We ran BEEF-vdW on PbMg5S4Se2 in P3m1 and found that its average electron effective mass is 1.16 mₑ. We ran r2SCAN meta-GGA on rhombohedral LiSr3TcO6 in R-3c, #167 and found that its Bader partial charge averaged over Li sites is 0.91 e, its Bader partial charge averaged over Sr sites is 1.59 e, its Bader partial charge averaged over Tc sites is 2.26 e and its Bader partial charge averaged over O sites is -1.32 e. When tetragonal Li3Pd4Ge in I4/mmm, #139 is calculated with r2SCAN meta-GGA, the Bader partial charge averaged over Li sites is 0.84 e, the Bader partial charge averaged over Pd sites is -0.71 e and the Bader partial charge averaged over Ge sites is 0.30 e. When triclinic CsSrTiBr6 in P1, #1 is calculated with r2SCAN+U+rVV10, the effective mass of holes at 20° to the bc-plane normal is 5.2 mₑ, the effective hole mass along a direction tilted 11° from the normal to the a–b plane is 7.2 mₑ and the hole effective mass at 17° from the b axis is 8.6 mₑ. We ran DFT (PBEsol) on monoclinic AuZn5(100) in P2_1/m, #11 (d_slab = 7.7 Å) and found that its DOS near EF (about ±0.2 eV) is 0.373 states/eV per atom. When monolayer phosphorene on Ir(100) is calculated with r2SCAN+rVV10 (remark: the sheet didn't stay whole), the unrelaxed separation energy per unit area is 5.774 J/m^2, the height of the monolayer above the substrate surface is 1.592 angstrom, the contact work function is 5.733 eV and the E_vac(with sheet) − E_vac(without sheet) is -1.794 eV. When Zr3InN in Cmcm is calculated with r2SCAN meta-GGA, the electronic density of states at the Fermi level N(EF) is 0.48 per eV per atom. We ran r2SCAN meta-GGA on orthorhombic Zr6O11 in Pmm2, #25 and found that its static dielectric constant ε0 is 68. When monoclinic CaYBiSe4 in P2/m, #10 (for T = 600 K) is calculated with r2SCAN+rVV10, the frequency at 50% cumulative lattice thermal conductivity is 43 1/cm and the frequency at 90% cumulative lattice thermal conductivity is 143 1/cm. When hexagonal YSc3 in P-6m2, #187 is calculated with r2SCAN meta-GGA, the plasma frequency is 2.74 eV, the Fermi velocity vF (rms) is 3.25 ×10⁵ m/s, the λ × ρ0 is 22.0 ×10⁻¹⁶ Ω m², the plasma frequency along the direction where it is lowest is 2.67 eV, the max. plasma freq. is 2.89 eV and the resistivity scaling figure of merit ρλ for the best axis is 20.1 ×10⁻¹⁶ Ω m². When tetragonal Sr2Ca2Sb2O in I4/mmm, #139 is calculated with r2SCAN meta-GGA, the bulk elastic modulus is 49 GPa. We ran HSE06 hybrid DFT on monoclinic Cd2Fe3O8 in C2, #5 and found that its theoretical bandgap is 1.3 eV. We ran mBEEF on trigonal Ba2SrZr2PbO9 in P-3m1, #164 and found that its mean atomic volume is 15 Å³/atom. We ran r2SCAN meta-GGA on Cd2AsN3 in Cmc21 and found that its mean atomic volume is 14 Å³/atom. We ran r2SCAN with HSE06 band edges on the C_O defect in monoclinic MgP2O6 in C2/c, #15 (8f (0.08, 0.11, 0.15)) and found that its transition level ε(+2/+1) measured from the VBM is 1.53 eV, its transition level ε(+2/+1) measured down from the CBM is 6.21 eV, its transition level ε(+1/0) measured from the VBM is 2.01 eV, its transition level ε(+1/0) measured down from the CBM is 5.73 eV, its transition level ε(0/-1) measured from the VBM is 4.03 eV and its transition level ε(0/-1) measured down from the CBM is 3.71 eV. We ran r2SCAN+rVV10 on BaSrZn in P4/nmm and found that its Bader partial charge averaged over Ba sites is 0.71 e, its Bader partial charge averaged over Sr sites is 0.96 e and its Bader partial charge averaged over Zn sites is -1.67 e. We ran r2SCAN meta-GGA on NaMg2AlSeS3 in Cm and found that its bulk elastic modulus is 48 GPa. We ran MGGAC on LiAgSe in Cmme (remark: doubtful) and found that its average electron effective mass is 0.53 mₑ. We ran r2SCAN meta-GGA on La2RhCuGe2 in P-6m2 and found that its reflectance at a wavelength of 450 nm is 47 %, its reflectance at a wavelength of 550 nm is 42 %, its reflectance at a wavelength of 633 nm is 49 % and its reflectance at a wavelength of 650 nm is 56 %. When Se vacancy in Ag2MgSnSe4 in I-4 is calculated with r2SCAN+rVV10 with HSE06 band edges (remark: further charges may be stable), the ZPL energy for electron capture by the +1 charge state is 1.05 eV, the lattice reorganization energy λ (e⁻ capture, initial q = +1) is 0.40 eV, the mean phonon energy Eph for capture of an electron by the +1 charge state is 17 meV, the S (Huang–Rhys, lower bound) for e⁻ capture at q = +1 is 23.7, the classical barrier for nonradiative electron capture in the +1 charge state is 0.25 eV and the free-to-bound emission peak (radiative electron capture, initial q = +1) is 0.64 eV. When monoclinic Sn2Te3 in C2/m, #12 is calculated with DFT-LDA, the theoretical bandgap is 0.0 eV. When orthorhombic Sr3Sn4 in Cmcm, #63 is calculated with r2SCAN meta-GGA, the L* is 77, the color coordinate a* is 3, the colour coordinate b* is 0.00 and the chroma in the CIE L*a*b* colour space is 3. When orthorhombic KIn2Sn2Br7 in Imm2, #44 is calculated with r2SCAN+rVV10, the zz component of the K electric-field-gradient tensor in its principal axis system is -0.67 ×10²¹ V/m², the electric field gradient asymmetry η at the potassium nucleus is 0.11, the absolute value of eQV_zz/h at the potassium nucleus is 0.973 MHz, the highest NQR transition frequency for K is 0.487 MHz, the zz component of the In electric-field-gradient tensor in its principal axis system is -5.63 ×10²¹ V/m² and the electric field gradient asymmetry η at the indium nucleus is 0.07. When orthorhombic La2Hf2O7 in Cmc2_1, #36 is calculated with r2SCAN meta-GGA, the cohesive energy Ec including the spin-orbit interaction is 7.39 eV atom⁻¹.